DFT results

At the GGA-PBE level, Sr3Ca (Pm-3m) shows a volume of the unit cell of 205.8 Å³, a number of atoms in the cell of 4 and a volume per atom of 51.45 Å³.
At the r²SCAN level, S3O9 (R3m) shows a volume of the conventional unit cell (hexagonal axes) of 562.0 Å³ and a number of formula units Z of 3.
At the r²SCAN level, TiCo2IrSi5 (P3m1) shows a unit cell volume (9 atoms) of 125.7 Å³ and a volume per atom of 13.96 Å³.
According to rev-vdW-DF2, K2AgRhF6 (Fm-3m) has a unit-cell volume (40 atoms) of 646.9 Å³.